First-principles data

Formula & Symmetry & Theory & Width of the hyperbolic frequency range [eV] & avg. Im ε_inter for λ from 800 to 2500 nm \\
\hline
tetragonal LaZn4 & I4/mmm, no. 139 & r²SCAN & 0.00 & 37 \\
hexagonal Ca3Ag3SiP2 & P-62m, no. 189 & r²SCAN & 0.06 & 7.1 \\
orthorhombic Sr3Cu9Ga2 & Immm, no. 71 & r²SCAN & 0.00 & 34 \\
Mg3Au4Al & P4/mmm & r²SCAN & 0.00 & 32 \\
hexagonal ordered Hf0.5Zr0.5As & P63mc, no. 186 & r²SCAN & 0.00 & 36 \\
monoclinic Ba2AgIn2 & C2/m, no. 12 & r²SCAN & 0.00 & 28 \\
LaPtIn & P-62m & r²SCAN & 0.00 & 28 \\
rhombohedral Y4Ag2AuAl & R-3m, no. 166 & r²SCAN & 0.00 & 27 \\
Ag2AuSn4 & C2/m & r²SCAN & 0.00 & 63 \\
tetragonal La5PdAg4 & P4/mmm, no. 123 & r²SCAN & 0.00 & 21 \\
orthorhombic Fe2CoAl & Pmmm, no. 47 & r²SCAN & 0.00 & 32 \\
hexagonal LaCuIn & P-62m, no. 189 & r²SCAN & 0.00 & 39 \\